DFT results

Ba₂IrO₆Ta in #225
functional: DFT-r2SCAN
root-mean-square displacement of Ba along one axis at 0 K: 0.034 angstrom
root-mean-square displacement of Ir along one axis at 0 K: 0.024 angstrom
root-mean-square displacement of Ta along one axis at 0 K: 0.025 angstrom
root-mean-square displacement of O along one axis at 0 K: 0.055 angstrom

BiNaPb₂S₄ in #10, (10-1) surface
functional: r2SCAN+rVV10
surface energy γ: 0.34 J/m^2

Cr₃V₁₃ in #38
functional: DFT-r2SCAN
mean V Bader volume: 12.8 Å³
mean Cr Bader volume: 14.3 Å³

CoHf₂Sb in #11
functional: DFT-r2SCAN
average QTAIM charge of Hf: 1.45 e
average QTAIM charge of Co: -1.59 e
average QTAIM charge of Sb: -1.32 e

HfHg₃Ti₂ in #123
functional: DFT-r2SCAN
density of states N(E) averaged over approximately E_F ± 0.2 eV: 0.551 states/eV per atom

S₂Si in #14, B-on-Si substitution
functional: DFT-HSE06
transition level ε(+1/0) measured from the VBM: 0.86 eV
transition level ε(+1/0) measured down from the CBM: 3.22 eV
transition level ε(0/−1) measured from the VBM: 1.07 eV
transition level ε(0/−1) measured down from the CBM: 3.01 eV

CeI₈Li₂ in #12
functional: r2SCAN+rVV10
electric field gradient V_zz at Li: 0.025 ×10²¹ V/m²
lithium electric field gradient (EFG) asymmetry parameter: 0.66
abs(C_Q) for Li: 0.024 MHz
frequency of the uppermost Li NQR line: 0.013 MHz

Al₄Rh₅Ta in #123
functional: DFT-r2SCAN
CIE L*: 76
a* coordinate in CIELAB color space: 3
b*: 5
C* (CIELAB color): 6